{"compound": "Rb2Tl4O7", "space_group": "P-31m", "method": "r²SCAN", "E above hull [meV atom⁻¹]": 20, "E_coh per atom [eV/atom]": 3.26, "theoretical density [g/cc]": 8.16, "ΔE_f with SOC [eV/atom]": -0.950}
{"compound": "AuFeSb4", "space_group": "P2_1/c", "method": "r²SCAN", "Bader partial charge averaged over Fe sites [e]": 0.13, "Bader partial charge averaged over Au sites [e]": -0.68, "Bader partial charge averaged over Sb sites [e]": 0.14}
{"compound": "CsCl-type YSb", "space_group": "Pm-3m", "method": "r²SCAN+rVV10", "plasma frequency [eV]": 3.71, "v_F,rms [×10⁵ m/s]": 5.48, "λ × ρ_0 [×10⁻¹⁶ Ω m²]": 21.1}
{"compound": "AuMnO2", "space_group": "R-3m", "method": "r²SCAN", "theoretical density [g/cc]": 9.439, "average nearest-neighbour interatomic distance [Å]": 2.039, "unit-cell parameter a [Å]": 3.078, "average Mn-site bond length (6 nearest neighbors) [Å]": 2.032}